Simulation summary

PtIrNb6 (Pm-3); r²SCAN; energy above hull (E_hull) 0.0 meV atom⁻¹; cohesive energy Ec 6.90 eV/atom; total DOS at the Fermi energy 0.88 per eV per atom; band value of the electronic specific heat coefficient 16.56 mJ/(mol K²); ρ 11.42 g/cm^3; ΔEf with SOC -0.486 eV/atom
Co2K3Cl8 (P-1); r²SCAN+U+rVV10; energy above hull (E_hull) 61 meV atom⁻¹; total DOS at the Fermi energy 0.51 per eV per atom; band value of the electronic specific heat coefficient 15.5 mJ/(mol K²); ρ 2.42 g/cm^3
W18O49 (P2/m); r²SCAN+U; energy above hull (E_hull) 8 meV atom⁻¹; total DOS at the Fermi energy 0.09 per eV per atom; band value of the electronic specific heat coefficient 14.7 mJ/(mol K²); ρ 7.66 g/cm^3; DOS at the Fermi level (SOC included) 0.10 per eV per atom [lab value: density 7.78 g/cm³ (γ-tungsten oxide (WO2.72), monoclinic, X-ray)]
FeY2SbO7 (Imma); r²SCAN+U; isochoric heat capacity CV at T = 50 K 28 J/(mol K); isochoric heat capacity CV at T = 100 K 85 J/(mol K); isochoric heat capacity CV at T = 200 K 168 J/(mol K); isochoric heat capacity CV at T = 298 K 211 J/(mol K); isochoric heat capacity CV at T = 600 K 255 J/(mol K); isochoric heat capacity CV at T = 1000 K 267 J/(mol K)
ordered CaMg0.5Zn1.5Si2 (P-4m2); r²SCAN; energy above hull (E_hull) 64 meV atom⁻¹; cohesive energy Ec 3.20 eV/atom; total DOS at the Fermi energy 0.19 per eV per atom; band value of the electronic specific heat coefficient 2.25 mJ/(mol K²); ρ 3.67 g/cm^3
GaTi2B2 (Cmmm); r²SCAN; energy above hull (E_hull) 69 meV atom⁻¹; cohesive energy Ec 5.73 eV/atom; total DOS at the Fermi energy 0.32 per eV per atom; band value of the electronic specific heat coefficient 3.80 mJ/(mol K²); ρ 5.56 g/cm^3
a-Ge0.35As0.33Se0.32; r²SCAN+rVV10 (remark: a learned potential made the glass); S_vib(300 K) 4.61 k_B per atom; zero-point energy per atom 28.3 meV atom⁻¹
Sr2CuO3 (Immm); PET-OMAD-S (machine-learned potential); min. optical phonon freq. at Γ (imag. as negative) 117.3 cm⁻¹; direction-averaged CLTE at 300 K 12.95 ppm/K; overall Grueneisen parameter (T = 300 K) 1.545; Cp at 300 K 132.24 J/(mol K); entropy (298.15 K) 149.58 J/(mol K)
Al2MnTi (P4/mmm); r²SCAN; energy above hull (E_hull) 25 meV atom⁻¹; cohesive energy Ec 4.15 eV/atom; total DOS at the Fermi energy 0.66 per eV per atom; band value of the electronic specific heat coefficient 6.20 mJ/(mol K²); ρ 4.36 g/cm^3
Mn5KCl12 (P21/m); r²SCAN+U+rVV10; energy above hull (E_hull) 47 meV atom⁻¹; total DOS at the Fermi energy 0.10 per eV per atom; band value of the electronic specific heat coefficient 4.1 mJ/(mol K²); ρ 2.85 g/cm^3
Fe4B3 (Pnma); r²SCAN; energy above hull (E_hull) 15 meV atom⁻¹; cohesive energy Ec 5.56 eV/atom; total DOS at the Fermi energy 0.42 per eV per atom; band value of the electronic specific heat coefficient 6.86 mJ/(mol K²); ρ 7.05 g/cm^3
Co2Mg (Fd-3m); PBEsol+DMFT; Sommerfeld coefficient γ 60.84 mJ/(mol K²)
ZnZr3O (Cmcm); r²SCAN, harmonic; first phonon band gap edge ratio from r2SCAN (upper/lower, 1 when there is no gap) 1.57; zero-point energy (ZPE) calculated with r2SCAN 38.8 meV atom⁻¹; vibrational contribution to the entropy at 298 K using the r²SCAN functional 145.0 J/(mol K)
Sr3NF3 (Pm-3m); r²SCAN; isochoric heat capacity CV at T = 50 K 42.0 J/(mol K); isochoric heat capacity CV at T = 100 K 99.4 J/(mol K); isochoric heat capacity CV at T = 200 K 145.6 J/(mol K); isochoric heat capacity CV at T = 298 K 160.3 J/(mol K); isochoric heat capacity CV at T = 600 K 170.8 J/(mol K); isochoric heat capacity CV at T = 1000 K 172.9 J/(mol K)
InRh4Fe3 (P4/mmm); r²SCAN; energy above hull (E_hull) 18 meV atom⁻¹; cohesive energy Ec 5.06 eV/atom; total DOS at the Fermi energy 0.63 per eV per atom; band value of the electronic specific heat coefficient 11.92 mJ/(mol K²); ρ 10.14 g/cm^3
In2CuSeS3 (P1); r²SCAN; S_vib(50 K) 39.2 J/(mol K); S_vib(100 K) 95.9 J/(mol K); S_vib(200 K) 186.2 J/(mol K); S_vib(298 K) 249.2 J/(mol K); S_vib(600 K) 366.1 J/(mol K); S_vib(1000 K) 454.3 J/(mol K)
CoTe (P4/nmm); PBEsol+DMFT; Sommerfeld coefficient γ 6.772 mJ/(mol K²)
Pd2In3 with 4/12 of the In sublattice occupied by Bi; r²SCAN (remark: it fails the test of stability); relative formation volume -8.81 %; enthalpy of formation -0.3886 eV/atom; energy above competing phases 0.0701 eV/atom
LaAu6Ga4 (P-6m2); r²SCAN; energy above hull (E_hull) 9 meV atom⁻¹; cohesive energy Ec 3.69 eV/atom; total DOS at the Fermi energy 0.35 per eV per atom; band value of the electronic specific heat coefficient 9.1 mJ/(mol K²); ρ 12.92 g/cm^3; ΔEf with SOC -0.449 eV/atom
RuMo (Pmma); PET-OMAD-S (machine-learned potential); min. optical phonon freq. at Γ (imag. as negative) 119.3 cm⁻¹; direction-averaged CLTE at 300 K 8.399 ppm/K; overall Grueneisen parameter (T = 300 K) 2.630; Cp at 300 K 48.10 J/(mol K); entropy (298.15 K) 64.64 J/(mol K)
Al2NiV2B2 (Cmmm); PBEsol+DMFT; Sommerfeld coefficient γ 13.265 mJ/(mol K²)
IrLi2Si3 (P63/mmc); PBEsol + SOC; superconducting energy gap 0.26 meV; superconducting gap spread 44 %; London penetration depth λL 61 nm; coherence length 290 nm; Sommerfeld constant γ including the electron-phonon factor (1 + λ) 5.9 mJ/(K² mol of formula units); spin-summed Fermi-level DOS 0.28 per eV per atom [lab value: IrLi2Si3 (trigonal, P31c): Sommerfeld coefficient 5.298 mJ/(mol K²) (specific heat)]
Cu4Ni15V (P4/mmm); r²SCAN; energy above hull (E_hull) 40 meV atom⁻¹; cohesive energy Ec 4.51 eV/atom; total DOS at the Fermi energy 0.80 per eV per atom; band value of the electronic specific heat coefficient 37.6 mJ/(mol K²); ρ 9.18 g/cm^3
Y2Ni2Al (Immm); r²SCAN, quasi-harmonic to first order, at constant pressure, with the electrons' part, if any; constant-pressure heat capacity Cp at 300 K computed with the r2SCAN functional 123.0 J/(mol K)